DFT results

Task: estimate the MACE-MPA-0 (machine-learned potential) result for hexagonal Hf4SnC2As (space group P-6m2).
Answer: conventional cell volume 133.2 Å³ and number of formula units Z 1

Task: estimate the GAM result for orthorhombic Zr2CN (space group Pnnm).
Answer: volume of the conventional unit cell (Z = 2) 101.1 Å³

Q: What does r²SCAN give for trigonal TiCuAgF8 (space group P3m1)?
A: The unit cell volume (11 atoms) is 141.5 Å³.

Task: estimate the rVV10 result for hexagonal LaHBrI (space group P6_3mc).
Answer: volume of the unit cell (Z = 2) 223.0 Å³

Task: estimate the r²SCAN result for trigonal NiCu2In5Sn (space group P3m1).
Answer: unit cell volume 184.0 Å³ and number of atoms in the cell 9

Q: What does PET-OMat-S (machine-learned potential) give for pyrophanite (MnTiO3)?
A: The unit-cell volume (hexagonal axes, 30 atoms) is 338.4 Å³.

Task: estimate the r²SCAN+rVV10 result for Cu2Ga2TaSe5 (space group C2/m).
Answer: volume of the conventional unit cell (80 atoms) 1668 Å³

Q: What does PET-OMAD-S+D3(BJ) (machine-learned potential) give for monoclinic C4H10N2S4 (space group P2_1/c)?
A: The unit cell volume is 451.1 Å³ and the number of formula units Z is 2.

Task: estimate the PET-MAD-S 1.6 (machine-learned potential) result for BaSrF2Cl2 (space group Imma).
Answer: unit-cell volume 522.1 Å³ and number of formula units Z 4

Task: estimate the LDA result for Ba2YS3 (space group P-3m1).
Answer: volume of the unit cell 157.8 Å³, number of atoms in the cell 6 and volume per atom 26.30 Å³

Q: What does r²SCAN give for monoclinic Au4Ag3Sn2 (space group C2/m)?
A: The conventional cell volume (18 atoms) is 338.9 Å³.

Q: What does GGA-PBEsol give for orthorhombic BaSrIn2P2 (space group Imma)?
A: The volume of the conventional unit cell is 712.1 Å³ and the number of formula units Z is 4.

Task: estimate the GGA-PBEsol result for trigonal Zr2SiN3 (space group P-3m1).
Answer: unit cell volume (6 atoms) 62.53 Å³

Task: estimate the GGA-PBEsol result for trigonal Sr2Zn2O2SeTe (space group P3m1).
Answer: volume of the unit cell 171.8 Å³, number of formula units Z 1 and volume per atom 21.47 Å³

Task: estimate the r²SCAN result for monoclinic Ni7CuGe4 (space group Pm).
Answer: unit cell volume 140.2 Å³, number of formula units Z 1 and volume per atom 11.68 Å³

Q: What does LDA give for cubic KNa3TiS4 (space group P-43m)?
A: The cell volume (9 atoms) is 265.7 Å³.

Task: estimate the PET-OMat-S (machine-learned potential) result for tetragonal Au2PdCu3 (space group P4/mmm).
Answer: unit cell volume (6 atoms) 86.64 Å³ and volume per atom 14.44 Å³

Q: What does r²SCAN give for orthorhombic MgIr5Be2B2 (space group Cmmm)?
A: The unit cell volume (Z = 2) is 238.8 Å³.

Task: estimate the r²SCAN+rVV10 result for orthorhombic Ti2Ni3Bi3 (space group Cmcm).
Answer: unit cell volume (64 atoms) 1325 Å³ and volume per atom 20.71 Å³

Task: estimate the r²SCAN result for orthorhombic Co5GaB2 (space group Immm).
Answer: unit-cell volume (Z = 2) 157.8 Å³ and volume per atom 9.860 Å³

Task: estimate the MACE-MPA-0 (machine-learned potential) result for trigonal GaAlNAs (space group P3m1).
Answer: cell volume 66.60 Å³, number of formula units Z 1 and volume per atom 16.65 Å³

Task: estimate the PET-MAD-S 1.6 (machine-learned potential) result for monoclinic Mg4S3Te (space group Pm).
Answer: conventional cell volume 401.3 Å³ and number of formula units Z 2

Task: estimate the r²SCAN result for cubic Mo3Fe3C (space group Fd-3m).
Answer: unit cell volume 1400 Å³ and number of formula units Z 16

Task: estimate the r²SCAN+SOC result for In2PSb (space group Cm).
Answer: volume of the unit cell 481.7 Å³, number of formula units Z 4 and volume per atom 30.11 Å³